First-principles data

According to DFT (r2SCAN), ZrHfO4 in P-1 has an average electronic permittivity ε_el of 4.70, an average static dielectric constant of 18.4, a mean polar phonon frequency of 82 meV and a mean energy of the phonon modes ⟨E_ph⟩ of 46 meV. Experiment gives Hf0.5Zr0.5O2 (alloy, mixed orthorhombic/tetragonal) a static permittivity of 61 (298 K, 10 nm ALD film, oxygen-deficient (0.1 s ozone dose), 1 kHz, zero bias, small-signal capacitance).
At the DFT (r2SCAN) level, ScZn2AsO6 in C2/c shows an electron effective mass of 0.39 mₑ.
According to DFT (r2SCAN), InFe3Ge2 in P6/mmm has a 4s-projected electron count per Ge site in the occupied bands of 1.5, an occupied Ge 4s band centre relative to E_F of -9.15 eV, a 4p-projected electron count per Ge site in the occupied bands of 2.9 and an occupied Ge 4p band centre relative to E_F of -3.81 eV.
According to DFT (r2SCAN), Ti4Mn2CoSn in R-3m has a D_calc of 6.43 g/cm^3, an E_coh per atom of 4.36 eV per atom and a density of states at the Fermi level of 0.90 per eV per atom.
According to r2SCAN+rVV10, In11GdGe6Te35Se in P1 has an elastic shear modulus of 9 GPa and a Young's modulus of 23 GPa.
According to hybrid DFT (HSE06), a defect pair of a substitutional Al dopant and a substitutional In dopant in diamond cubic Si in Fd-3m (remark: shallow levels aren't counted) has a most positive stable net charge of 0 e and a lowest stable q of -2 e.
At the DFT (r2SCAN) level, SnGaF5 in Immm shows a splitting of the top two valence bands of 2.55 eV.
At the DFT (r2SCAN) level, V on SiGe(001) shows an interface energy per unit area of 0.20 J/m².
At the DFT-PBEsol level, VZr3Si4C8 in P1 shows an average DOS within approximately ±0.4 eV of the Fermi level of 0.217 states/eV per atom.
According to r2SCAN with HSE06 band edges, N replacing O in CsTa3O12Se2 in P-3m1 (Wyckoff site 6i, x = 0.49, y = 0.51, z = 0.82) (remark: further charges may be stable) has an emission linewidth at 300 K for electron capture by the 0 charge state of 0.71 eV.
According to r2SCAN+rVV10, InAgI4 in I-4 has an E above hull of 0.0 meV atom⁻¹, an E_coh per atom of 2.44 eV per atom, a D_calc of 5.05 g/cm^3 and a spin-orbit-corrected formation energy per atom of -0.490 eV per atom.
According to DFT (r2SCAN), NiP3 in Im-3 has an elastic shear modulus of 83.7 GPa, a Young's modulus of 206 GPa, a Poisson's ratio σ of 0.23, a D_calc of 4.25 g/cm^3, a modulus of hydrostatic compression of 127 GPa and an A_U of 0.03. When it is measured, the density is 4.212 g/cm³ (x-ray).
According to r2SCAN + SOC, BaS2 in C2/c has an intrinsic S(900 K) along the σ_max axis of -942 μV/K, a thermopower S at 900 K (undoped, direction of second-highest electrical conductivity) of -752 μV/K and a Seebeck coeff. (intrinsic, 3rd most conductive direction, 900 K) of 471 μV/K.
According to HSE06 + SOC, n-type conduction in SiAs2Te4 in R-3m has an absolute Seebeck coefficient S(T = 300 K) at doping level N = 1e+19 cm⁻³ of -192 μV/K, an absolute Seebeck coefficient S(T = 300 K) at doping level N = 1e+20 cm⁻³ of -89 μV/K and an absolute Seebeck coefficient S(T = 300 K) at doping level N = 1e+21 cm⁻³ of -55 μV/K.
At the DFT (r2SCAN) level, AlGa5Ir6 in Immm shows an imaginary part of the dielectric constant due to interband transitions at 0.5 eV of 19, an imaginary part of the dielectric constant due to interband transitions at 0.75 eV of 27, an imaginary part of the dielectric constant due to interband transitions at 1 eV of 27, an imaginary part of the dielectric constant due to interband transitions at 1.25 eV of 23, an imaginary part of the dielectric constant due to interband transitions at 1.5 eV of 20 and an imaginary part of the dielectric constant due to interband transitions at 2 eV of 16.
According to r2SCAN + SOC, n-type conduction in Al2GeTe in I-42d has an absolute Seebeck coefficient S(T = 300 K) at doping level N = 1e+18 cm⁻³ of -480 μV/K, an absolute Seebeck coefficient S(T = 300 K) at doping level N = 1e+19 cm⁻³ of -286 μV/K, an absolute Seebeck coefficient S(T = 300 K) at doping level N = 1e+20 cm⁻³ of -118 μV/K and an absolute Seebeck coefficient S(T = 300 K) at doping level N = 1e+21 cm⁻³ of -34 μV/K.